Compound & Symmetry & System & Method & Remark & DOS effective mass including valley degeneracy at 300 K [m_e] & Effective DOS N$_{eff}$ (T = 300 K) [×10¹⁹ per cm³] & Modelled thermoelectric power at 1 × 10¹⁸ carriers/cm³ and 300 K [uV/K] & Calculated maximum power factor S²σ at T = 300 K [μW/(cm K²)] & Electronic part of the relative permittivity (ε$_{el}$) & Total dielectric constant (electronic + ionic) \\
\hline
delafossite CuInO2 & R-3m & holes & PBEsol on HSE06 bands & The power factor isn't converged with the carriers' mesh of wavevectors & 9.6 & 75 & 700 & 21 & 4.80 & 8.2 \\